Cd6S4SeTe (space group P3m1) by SevenNet-0 (machine-learned potential) → volume of the conventional unit cell 340.4 Å³, number of formula units Z 1
TiAsTe (space group Immm) by r2SCAN+rVV10 → volume of the conventional unit cell (Z = 4) 240.6 Å³
CsAtO3 (space group R3m) by r2SCAN → volume of the conventional unit cell (hexagonal axes) 292.5 Å³, number of formula units Z 3
γ-FeO(OH) (space group Cmc21) by r2SCAN+U+rVV10 → volume of the conventional unit cell (16 atoms) 147.4 Å³
Li2LuIn (space group Fm-3m) by PBE → volume of the conventional unit cell 310.4 Å³, number of formula units Z 4
perovskite iron titanium trioxide by r2SCAN+U → volume of the conventional unit cell 201.8 Å³, number of formula units Z 4
Li3Sc4Ni4Zn3Sb7 (space group Imm2) by HSE06 → volume of the conventional unit cell 811.9 Å³, number of formula units Z 2, volume per atom 19.33 Å³
YCoPb5 (space group P4/mmm) by PET-OMat-S (machine-learned potential) → volume of the conventional unit cell 187.8 Å³, number of atoms in the cell 7
GeNb3C3Sn (space group Pm) by PBEsol → volume of the conventional unit cell 134.1 Å³, number of formula units Z 1
ScVF6 (space group P-31m) by vdW-DF-cx → volume of the conventional unit cell 117.0 Å³, number of formula units Z 1
anatase TiO2 (space group I41/amd) by rVV10 → volume of the conventional unit cell (12 atoms) 140.9 Å³
NdSBr (space group P2_1/c) by r2SCAN+rVV10 → volume of the conventional unit cell (Z = 4) 337.0 Å³
Ti3AlC2 (titanium aluminium carbide 312) (space group P6_3/mmc) by PBE → volume of the conventional unit cell 153.1 Å³, number of atoms in the cell 12
InAlGaN3 (space group Cc) by SevenNet-0 (machine-learned potential) → volume of the conventional unit cell (Z = 4) 301.5 Å³
Hf2ZrSiO8 (space group R3m) by PBE → volume of the conventional unit cell (hexagonal axes) 373.2 Å³, number of formula units Z 3
ScRhGe (space group Ima2) by r2SCAN → volume of the conventional unit cell (36 atoms) 588.6 Å³